DFT results

Calculations on C substituting for P in Na3Sr3P2Sb (space group P31m) (1 in 6) with HSE06 yield a theoretical HOMO-LUMO energy gap ΔE$_{HL}$ of 0.836 eV, a net spin magnetisation per cell of 1 μ_B and a max. atomic spin moment m$_{s}$ of 0.388 μ_B. With rVV10+U, we obtain for ordered Cd$_{0.4}$Hg$_{0.4}$Zn$_{0.2}$Se (space group I-4m2, tetragonal) a theoretical HOMO-LUMO energy gap ΔE$_{HL}$ of 0.000 eV. With r²SCAN, we obtain for Tl substituting for Ge in PdGeS (space group Pca21) (1 in 8) a theoretical HOMO-LUMO energy gap ΔE$_{HL}$ of 0.000 eV. With HSE06, we obtain for neutral interstitial Nb ($\mathrm{Nb_{i}}$) in ordered Na$_{0.5}$Li$_{0.5}$NbSe$_{2}$ (space group P-3m1, trigonal) (cell size N$_{atoms}$ = 32) a theoretical HOMO-LUMO energy gap ΔE$_{HL}$ of 0.000 eV. With r2SCAN0, we obtain for Ti-site Nb ($\mathrm{Nb_{Ti}}$) in Ti$_{2}$V$_{2}$O$_{7}$ (space group C2/m, monoclinic) (sublattice concentration 1/6) (remark: doubtful: the k-mesh, or the interpolation on it, may be too coarse) a theoretical HOMO-LUMO energy gap ΔE$_{HL}$ of 0.797 eV. With DD-RSH-CAM, we obtain for Zr-site vanadium in ZrNa$_{2}$TeO$_{6}$ (space group R-3, rhombohedral) (sublattice concentration 1/4) a theoretical HOMO-LUMO energy gap ΔE$_{HL}$ of 5.030 eV, a net spin magnetisation per cell of 1 μ_B and a max. atomic spin moment m$_{s}$ of 0.996 μ_B. Calculations on In2Ga2BAs5 (space group I-4m2) with OFR2 yield a theoretical HOMO-LUMO energy gap ΔE$_{HL}$ of 0.000 eV. Calculations on Ag-site Ir (IrAg) in chalcopyrite silver indium sulfide (sublattice concentration 1/8) with PBEsol (remark: doubtful: the moment doesn't fit the electron count, so bands are partly filled on this k-mesh) yield a theoretical HOMO-LUMO energy gap ΔE$_{HL}$ of 0.000 eV. Calculations on Al substituting for Sn (site 2 of 2) in SnTaO3 (space group C2) (1 in 6) with HSE06 yield a theoretical HOMO-LUMO energy gap ΔE$_{HL}$ of 0.000 eV. Calculations on CoIrTiGe (space group I-4m2, tetragonal) with HSE06 yield a theoretical HOMO-LUMO energy gap ΔE$_{HL}$ of 0.000 eV. Calculations on O-site Br (BrO) in magnesium peroxide (space group Pa-3, cubic) (sublattice concentration 1/32) with SOGGA yield a theoretical HOMO-LUMO energy gap ΔE$_{HL}$ of 1.068 eV. Calculations on a neutral Cd vacancy in Cd3Sn3WO12 (space group R3) (38-atom cell) with vdW-DF2 yield a theoretical HOMO-LUMO energy gap ΔE$_{HL}$ of 0.269 eV. Calculations on a neutral Ga antisite on the As site (GaAs) (site 2 of 3) in AlGa$_{5}$As$_{6}$ (space group P31m, trigonal) (cell size N$_{atoms}$ = 36) with LDA yield a theoretical HOMO-LUMO energy gap ΔE$_{HL}$ of 0.000 eV. Calculations on Ge substituting for Ga (site 4 of 7) in Ga7AlSe5S3 (space group P3m1) (1 in 21) with r2SCAN0 yield a theoretical HOMO-LUMO energy gap ΔE$_{HL}$ of 0.999 eV and a max. atomic spin moment m$_{s}$ of 0.180 μ_B. With r²SCAN, we obtain for P-site As (AsP) in Al$_{3}$InN$_{3}$P (space group Pm, monoclinic) (sublattice concentration 1/4) a theoretical HOMO-LUMO energy gap ΔE$_{HL}$ of 0.019 eV. With DD-RSH-CAM, we obtain for Bi substituting for Sr in SrCa3O4 (space group Pm-3m) (1 in 4) a theoretical HOMO-LUMO energy gap ΔE$_{HL}$ of 0.000 eV. Calculations on N-site Si (SiN) (site 1 of 5) in Al$_{2}$Ga$_{2}$BN$_{5}$ (space group Imm2, orthorhombic) (20% Si doping) with PBEsol yield a theoretical HOMO-LUMO energy gap ΔE$_{HL}$ of 0.000 eV. Calculations on Hf-site Nb (NbHf) (site 2 of 4) in SnHf$_{4}$S$_{3}$Se$_{7}$ (space group P3m1, trigonal) (sublattice concentration 1/12) with r2SCAN+D3(BJ) yield a theoretical HOMO-LUMO energy gap ΔE$_{HL}$ of 0.000 eV. With HSE06, we obtain for the neutral O vacancy (VO) (site 3 of 8) in ordered Hf$_{0.5}$Ti$_{0.5}$SiO$_{4}$ (space group Cm, monoclinic) (cell size N$_{atoms}$ = 36) a theoretical HOMO-LUMO energy gap ΔE$_{HL}$ of 0.932 eV and a net spin magnetisation per cell of 2 μ_B. Calculations on In-site Si (SiIn) (site 4 of 4) in ordered InSe$_{0.75}$S$_{0.25}$ (space group Pmm2, orthorhombic) (sublattice concentration 1/16) with rVV10 yield a theoretical HOMO-LUMO energy gap ΔE$_{HL}$ of 0.000 eV. With PBEsol, we obtain for B substituting for Si (site 3 of 9) in Sn7Si9 (space group Cm) (1 in 27) a theoretical HOMO-LUMO energy gap ΔE$_{HL}$ of 0.000 eV. With LDA, we obtain for Ba$_{2}$CdAsBi (space group Cmc2$_{1}$, orthorhombic) (remark: doubtful: the k-points may have missed a band edge, or a crossing of bands) a theoretical HOMO-LUMO energy gap ΔE$_{HL}$ of 0.145 eV.